Task: estimate the r²SCAN result for MnCoGe (space group P3m1, #156).
Answer: mean net atomic charge of Mn from Bader analysis 0.67 e, mean net atomic charge of Co from Bader analysis -0.34 e and mean net atomic charge of Ge from Bader analysis -0.33 e

Task: estimate the r²SCAN result for La2CdIn (space group Fm-3m, #225).
Answer: ε′(633 nm) -1.9 and imaginary part of the dielectric constant at a wavelength of 633 nm 21

Q: What does r²SCAN give for YScIr4 (space group F-43m)?
A: The Y-site Vzz is 0.00 ×10²¹ V/m² and the Sc-site Vzz is 0.00 ×10²¹ V/m².

Task: estimate the r²SCAN result for RbK2CoH6 (space group Fm-3m, #225).
Answer: formation energy relative to the convex hull 18 meV/atom, atomization energy per atom 2.39 eV per atom and D_calc 2.65 g/cc

Q: What does r²SCAN+rVV10 with HSE06 band edges give for Sb at the Sn position in MgZnSn2As4 (space group I-4, #82) (Wyckoff site 2b, x = 0, y = 0, z = 0.5)?
A: The (+/0) CTL above the VBM is 0.97 eV and the (+/0) CTL below the CBM is 0.01 eV.

Q: What does r²SCAN give for Ra(HF2)2 (space group Fddd, #70)?
A: The effective mass of electrons is 0.52 m_e.

Q: What does PET-OMAD-S (machine-learned potential) give for Sr2AuN (space group R-3m, #166)?
A: The elastic constant C44 is 30.49 GPa, the ν (Hill average) is 0.273, the polycrystalline longitudinal elastic wave velocity vl is 3.460 km s⁻¹, the vt (polycrystal) is 1.932 km s⁻¹ and the Debye temperature ΘD from the average sound velocity is 224.2 K.

Task: estimate the r²SCAN+rVV10 result for As4S3 (tetraarsenic trisulfide) (space group P2_13, #198).
Answer: D_calc 3.47 g/cc and atomization energy per atom 3.18 eV per atom
Experimentally, As4S3 (dimorphite, Pnma) has a density of 3.58 g/cm³ (measured density).